Simulation summary

formula; space group; method; remark; net magnetic moment per formula unit [μB]
ThGe2; Cmmm; r²SCAN+rVV10; -; 0.00
MnFeGaAs; P21; GGA-PBEsol; another spin order may be lower; 3.00
FeCoB2; Pmn2_1; GGA-PBE; -; 1.12
CuIrO2; R-3m; r²SCAN; -; 0.00
Zr3Ta2Ga3C; Cmcm; r²SCAN; -; 0.00
Ta5W2; R-3m; r²SCAN; -; 0.00
GaAl3Sb2As2; C2; r²SCAN+rVV10; -; 0.00
Tl2MnSnSe4; I-42m; TASK; -; 0.00
CaMn3Si4O12; Im-3; r²SCAN+U; -; 5.0
InGaTe2; P2/m; r²SCAN+rVV10; -; 0.00
BiNbO3(O2); P2_1/m; r²SCAN+rVV10; -; 0.00
Ca3ZnO; Cmcm; r²SCAN; -; 0.01
ZrTe3; C2/m; r²SCAN+D4; -; 0.00
aluminate sodalite Sr4Al6O12S; -; r²SCAN+rVV10; -; 0.00
W9CoAl3C3; P63/mmc; r²SCAN; -; 0.00
Sr2AgBiSe4; Cmmm; r²SCAN+rVV10; -; 0.00
LiCuSnF6; P312; r²SCAN; -; 0.00
Ti3SbN; Cmcm; r²SCAN; -; 0.00
Rb2KCrF6; Fm-3m; MS2; -; 3.0
monoclinic K2TeCl6; -; r²SCAN+rVV10; -; 0.00
Ba2VS4; P21/m; r²SCAN; the magnetic order is undecided; 1.00
ThCr2Si2-type SmCo2Si2; -; r²SCAN; 4f moments left out; 0.00
Sc3GeN; P4/mbm; GGA-PBEsol; -; 0.00
Mg5Se4S; Immm; r²SCAN; -; 0.00
CaFe2O4-type BaLa2O4; -; PBE0; -; 0.00
HfCo2Au; P4/mmm; MS-B86bl; -; 0.93
Al2SbAsTe6; Pm; r²SCAN+D3; -; 0.00
AgPd5Te8; F-43m; r²SCAN; -; 0.00
L10 NiFe; P4/mmm; revPBE; -; 3.17
Ag4PbP10; R3m; r²SCAN; -; 0.00
K2PdBr2F2; Cmmm; r²SCAN; -; 0.00
NaSeCN; Pnma; GGA-PBE; -; 0.00